First-principles data

Q: What does r2SCAN+rVV10 give for TlAuPaTe4 (P21/m)?
A: The nearest neighbours (Au–Te) is 2.64 Å, the nearest neighbours (Pa–Te) is 3.04 Å and the nearest neighbours (Tl–Te) is 3.32 Å.

Task: estimate the r2SCAN result for Y6CuZn5 (Cmmm).
Answer: nearest neighbours (Y–Cu) 3.04 Å and nearest neighbours (Y–Zn) 3.05 Å

Q: What does r2SCAN give for NdPmAl₂O₆ (Imm2)?
A: The nearest neighbours (Al–O) is 1.89 Å, the nearest neighbours (Pm–O) is 2.36 Å and the nearest neighbours (Nd–O) is 2.37 Å.

Q: What does r2SCAN give for Na₃ReO₄(OH)₂ (P2₁/m)?
A: The nearest neighbours (O–H) is 0.97 Å, the nearest neighbours (Re–O) is 1.77 Å and the nearest neighbours (Na–O) is 2.25 Å.

Task: estimate the r2SCAN+rVV10 result for C8H10Br2Cl4N6O2Pd (P-1).
Answer: nearest neighbours (H–Cl) 2.26 Å and nearest neighbours (Pd–Cl) 2.31 Å

Task: estimate the r2SCAN+U+rVV10 result for CuMn₃I₈ (C2/m).
Answer: nearest neighbours (Cu–I) 2.69 Å and nearest neighbours (Mn–I) 2.87 Å

Q: What does r2SCAN give for CaYPtZn (Amm2)?
A: The nearest neighbours (Pt–Zn) is 2.65 Å, the nearest neighbours (Y–Pt) is 2.97 Å and the nearest neighbours (Ca–Zn) is 3.02 Å.

Task: estimate the r2SCAN result for NaEr(PO₄)F (C2/m).
Answer: nearest neighbours (P–O) 1.53 Å, nearest neighbours (Er–F) 2.23 Å and nearest neighbours (Na–F) 2.42 Å

Q: What does r2SCAN+U give for CsK₂WF₆ (P2₁/c)?
A: The nearest neighbours (W–F) is 2.07 Å, the nearest neighbours (K–F) is 2.60 Å and the nearest neighbours (Cs–F) is 2.80 Å.

Task: estimate the r2SCAN result for YAgF₄ (Pnma).
Answer: nearest neighbours (Y–F) 2.22 Å and nearest neighbours (Ag–F) 2.42 Å

Task: estimate the r2SCAN result for CoPdSb (P4/nmm).
Answer: nearest neighbours (Co–Sb) 2.49 Å and nearest neighbours (Pd–Sb) 2.64 Å

Task: estimate the r2SCAN result for Ba₃SrPd (Pm3̄m).
Answer: nearest neighbours (Ba–Pd) 3.20 Å and nearest neighbours (Ba–Sr) 4.53 Å

Q: What does r2SCAN+rVV10 give for GdPSeS3 (P21/m)?
A: The nearest neighbours (P–S) is 2.00 Å, the nearest neighbours (P–Se) is 2.23 Å and the nearest neighbours (Gd–S) is 2.75 Å.

Task: estimate the r2SCAN result for V₂MnCoIr₂Ga₂ (P4̄m2).
Answer: nearest neighbours (Co–Ga) 2.55 Å, nearest neighbours (Ir–Ga) 2.55 Å, nearest neighbours (V–Ir) 2.58 Å and nearest neighbours (V–Mn) 2.58 Å

Task: estimate the r2SCAN result for Mg₂Ir₃Si (Cmmm).
Answer: nearest neighbours (Ir–Si) 2.46 Å and nearest neighbours (Mg–Ir) 2.65 Å

Q: What does r2SCAN give for WO₃ (P2₁2₁2₁)?
A: The nearest neighbours (W–O) is 1.75 Å.